Computed values

According to DFT-r2SCAN, Au2Ba6NiPt (R3) has an electric field gradient Vzz at Ni of 0.43 ×10²¹ V/m², a ηQ(Ni) of 0.00, a Ni quadrupolar coupling constant CQ (absolute value) of 1.67 MHz and a maximum nickel nuclear quadrupole resonance (NQR) frequency of 0.835 MHz. According to DFT-r2SCAN, Ag5Au4Sb (P-1) has an electric field gradient Vzz at Sb of -6.41 ×10²¹ V/m², a ηQ(Sb) of 0.99, a Sb quadrupolar coupling constant CQ (absolute value) of 84.1 MHz and a maximum antimony nuclear quadrupole resonance (NQR) frequency of 22.3 MHz. At the r2SCAN+rVV10 level, Sc5Sb4Te (I4/m) shows an electric field gradient Vzz at Sb of -1.35 ×10²¹ V/m², a ηQ(Sb) of 0.08, a Sb quadrupolar coupling constant CQ (absolute value) of 17.8 MHz, a maximum antimony nuclear quadrupole resonance (NQR) frequency of 5.33 MHz, an electric field gradient Vzz at Te of -1.44 ×10²¹ V/m² and a ηQ(Te) of 0.00. At the DFT-r2SCAN level, SrPd4Al8 (I4/mmm) shows an electric field gradient Vzz at Sr of 2.38 ×10²¹ V/m², a ηQ(Sr) of 0.00, a Sr quadrupolar coupling constant CQ (absolute value) of 17.6 MHz, a maximum strontium nuclear quadrupole resonance (NQR) frequency of 2.93 MHz, an electric field gradient Vzz at Pd of -5.33 ×10²¹ V/m² and a ηQ(Pd) of 0.20.